DFT results

| formula | space group | method | result |
|---|---|---|---|
| Zn2GeSiP4 | I-4 | r2SCAN meta-GGA | unit cell volume (16 atoms) 310.4 Å³ |
| Ga8AlInAs10 | P-4 | DFT (PBEsol) | volume of the conventional unit cell 469.6 Å³; number of atoms in the cell 20 |
| beta1-Cu3Al | Fm-3m | r2SCAN meta-GGA | unit cell volume 193.3 Å³; number of atoms in the cell 16 |
| SrBiSb | P21/m | r2SCAN meta-GGA | conventional cell volume 201.0 Å³; number of atoms in the cell 6; volume per atom 33.50 Å³ |
| Au2GaAsSe4 | I-4 | DFT (PBEsol) | cell volume V 411.0 Å³; number of formula units Z 2; volume per atom 25.69 Å³ |
| In3TeSeS2 | P-1 | DFT (PBEsol) | volume of the conventional unit cell 343.2 Å³; number of formula units Z 2; volume per atom 24.51 Å³ |
| MnCo4Ni2 | Cm | DFT (PBEsol) | conventional cell volume (Z = 2) 144.0 Å³ |
| Li3Tl | Fm-3m | PET-OMAD-S (machine-learned potential) | cell volume 285.9 Å³; number of formula units Z 4 |
| PbTa2O6 | C2/m | r2SCAN meta-GGA | volume of the unit cell 267.5 Å³; number of atoms in the cell 18 |
| ThRh3B | Pm-3m | r2SCAN meta-GGA | cell volume 76.85 Å³; number of atoms in the cell 5; volume per atom 15.37 Å³ |
| ZrCu3S4 | P-43m | r2SCAN meta-GGA | unit cell volume (8 atoms) 170.6 Å³; volume per atom 21.33 Å³ |
| MoO3 (molybdenum trioxide) | Cmcm | r2SCAN+rVV10 | unit-cell volume (16 atoms) 195.4 Å³ |
| CoPtPd2Si4 | Pm | MACE-MPA-0 (machine-learned potential) | unit-cell volume 112.9 Å³; number of formula units Z 1; volume per atom 14.11 Å³ |
| TmPt4 | Imma | r2SCAN meta-GGA | unit cell volume (Z = 4) 334.6 Å³ |
| Sm3CuGeS7 | P63 | HSE06 hybrid DFT | unit cell volume 508.1 Å³; number of atoms in the cell 24; volume per atom 21.17 Å³ |
| BaSrBi2Cu2S6 | Amm2 | r2SCAN meta-GGA | volume of the unit cell 562.1 Å³; number of formula units Z 2 |
| Y4InCu3 | Im-3m | SevenNet-l3i5 (machine-learned potential) | cell volume V 366.5 Å³; number of formula units Z 2 |
| LaGe2TaO8 | I-4m2 | DFT (PBEsol) | cell volume V (24 atoms) 302.7 Å³ |
| HfZr3C4 | C2/m | PET-OMat-S (machine-learned potential) | volume of the conventional unit cell 206.8 Å³; number of atoms in the cell 16; volume per atom 12.92 Å³ |
| PtNiCu2 | Cm | DFT (PBEsol) | unit cell volume 97.29 Å³; number of formula units Z 2; volume per atom 12.16 Å³ |
| Lu3GaAlN5 | I4mm | DFT (PBEsol) | conventional cell volume (Z = 2) 235.4 Å³ |
| Mg4V2O9 | P-3c1 | r2SCAN meta-GGA | unit cell volume 297.3 Å³; number of formula units Z 2; volume per atom 9.910 Å³ |
| Au2CuSn3 | C2/m | r2SCAN meta-GGA | cell volume V 515.2 Å³; number of formula units Z 4 |
| ZrIrRhIn | I-4m2 | r2SCAN-L | conventional cell volume (Z = 2) 138.1 Å³ |